r²SCAN predicts that Ti3NbN4 (space group Pm-3m, no. 221) has a strongest Raman line efficiency of 0 ×10⁻⁹ per cm per sr and a total Raman efficiency of 0 ×10⁻⁹ per cm per sr.

r²SCAN gives Ti3TaC4 (space group Pm-3m, no. 221) a strongest Raman line efficiency of 0 ×10⁻⁹ per cm per sr and a total Raman efficiency of 0 ×10⁻⁹ per cm per sr.

r²SCAN gives L12 ScPt3 a strongest Raman line efficiency of 0 ×10⁻⁹ per cm per sr and a total Raman efficiency of 0 ×10⁻⁹ per cm per sr.